Simulation summary

Sc3AlO6 in R-3; r²SCAN shifted to the HSE06 gap; direct absorption onset at α = 1 μm⁻¹ 6.42 eV; computed absorption edge offset above E_g 0.14 eV; direct absorption onset at α = 10 μm⁻¹ 6.58 eV; direct optical absorption coefficient α at λ = 589 nm 0.00 per μm; theoretical maximum power conversion efficiency of a 0.5 μm thick solar cell from direct absorption 0.0 %
HoNiB4 in I4/mmm; r²SCAN (remark: 4f levels left out); computed bandgap 0.00 eV
chalcopyrite zinc tin antimonide; r²SCAN+rVV10 with the gap of HSE06, with independent particles; k (film, λ = 193 nm) 2.37; n_film(193 nm) 0.99; thickness for OD 3 at 193 nm 47 nm
PdSe2O5 in C2/c, free carriers (electrons); HSE06 with spin–orbit coupling; thermoelectric power (TEP) at 900 K with doping of 1e+18 per cubic centimetre -740 uV/K; thermoelectric power (TEP) at 900 K with doping of 1e+19 per cubic centimetre -542 uV/K; thermoelectric power (TEP) at 900 K with doping of 1e+20 per cubic centimetre -343 uV/K; thermoelectric power (TEP) at 900 K with doping of 1e+21 per cubic centimetre -144 uV/K
Sc7Te in Cmcm, neutral V_Te, Te-rich; r²SCAN; formation enthalpy 3.79 eV
RaTc2P2 in I4/mmm; r²SCAN; DOS at E_F 0.62 per eV per atom
cubic BeS (110)/ferroelectric orthorhombic ZrO2 (100); r²SCAN+rVV10; interface separation energy 0.76 J/m^2; smallest cross-interface atomic separation 1.60 Å; dipole potential step across the interface 0.56 eV
Rb4KCu3F12 in I4/mmm; r²SCAN; average Bader volume of Rb 23.7 Å^3; average Bader volume of K 15.8 Å^3; average Bader volume of Cu 8.5 Å^3; average Bader volume of F 14.0 Å^3